## Li2CaNpSe4 (space group P2/m)
r2SCAN meta-GGA results
me* along b: 4.0 m0
electron effective mass along an axis tilted 7 degrees from [10−1]: 17 m0

## (C6H18N2)Cl2 (space group P-1)
r2SCAN+rVV10 results
electron effective mass along an axis tilted 23 degrees from [1−11]: 0.70 m0
electron effective mass along an axis tilted 15 degrees from [011]: 1.1 m0
effective mass of electrons at an angle of 16° to the crystallographic a axis: 3.7 m0